crystal; space group; system; functional; result; experimental value
CdCN2; R-3m; +3.6% shear strain between [11-20] and [0001]; HSE06+BSE; "ground-state direct-exciton binding energy 0.448 eV; real part of the complex refractive index at 589 nm with excitonic effects 2.177"; -
SrCaZr2O6; Imm2, orthorhombic; -; HSE06+BSE; "ground-state direct-exciton binding energy 0.528 eV; real part of the complex refractive index at 589 nm with excitonic effects 2.095"; -
wurtzite BeO; -; P = 2 GPa; HSE06+BSE; "ground-state direct-exciton binding energy 0.667 eV; spectral position of the lowest-energy bright exciton 8.957 eV; real part of the complex refractive index at 589 nm with excitonic effects 1.791"; "BeO (bromellite (wurtzite type), P63mc) at ambient pressure: refractive index = 1.719 (at 589 nm); BeO (wurtzite, P63mc) at ambient pressure: exciton binding energy = 175 meV"
CaWO4; I41/a; -; HSE06+BSE; "ground-state direct-exciton binding energy 1.674 eV; spectral position of the lowest-energy bright exciton 4.352 eV; real part of the complex refractive index at 589 nm with excitonic effects 2.003"; refractive index = 1.918 (scheelite, at 589 nm)
SeO3; Cmcm, orthorhombic; -; HSE06+BSE; ground-state direct-exciton binding energy 3.477 eV; -